First-principles data

non-crystalline Ga12Te88 was studied in r2SCAN+rVV10 (remark: a learned potential made the glass; its conductivities tend to be high), where its κ_min (Cahill-Pohl, 300 K) equals 0.23 W/(m·K), its Cahill–Pohl κ_min(T → ∞) equals 0.24 W/(m·K), its longitudinal elastic wave speed equals 2.20 km s⁻¹ and its transverse sound velocity equals 1.21 km s⁻¹.